Formula, Symmetry, Theory, Remark, Result
rhombohedral K3Cr4O12, #146, r²SCAN+U, -, "cell volume (hexagonal axes, 57 atoms) 901.7 Å³"
monoclinic Rh2AuAl8, #12, r2SCAN, -, unit cell volume 338.1 Å³; number of atoms in the cell 22; volume per atom 15.37 Å³
orthorhombic Fe2RhPt3Ni2, #65, SevenNet-0 (machine-learned potential), -, volume of the unit cell 212.5 Å³; number of atoms in the cell 16
orthorhombic ScFe48Sn15, #42, r2SCAN, -, unit cell volume 3635 Å³; number of formula units Z 4; volume per atom 14.20 Å³
MnTi3O8, P2/m, r²SCAN+U, -, unit-cell volume 121.9 Å³; number of formula units Z 1
orthorhombic ReFeB2, #38, PBEsol, -, unit cell volume 71.31 Å³; number of formula units Z 2; volume per atom 8.914 Å³
BaV2PbO6, P4/mmm, SevenNet-l3i5 (machine-learned potential), -, volume of the unit cell (10 atoms) 125.3 Å³
Hg5As2Br4, I-4, r²SCAN+rVV10, -, unit-cell volume (22 atoms) 719.8 Å³
monoclinic TlCu3O2, #3, r2SCAN, -, unit-cell volume 193.2 Å³; number of atoms in the cell 12
rhombohedral HfV2MoO6, #146, PBEsol, doubtful, volume of the conventional unit cell (hexagonal axes) 319.9 Å³; number of atoms in the cell 30
W2Ni3Si Laves phase, -, PBE, -, volume of the unit cell (Z = 2) 147.5 Å³
Ra2BiTaO6, C2, HSE06, -, volume of the conventional unit cell (Z = 4) 660.8 Å³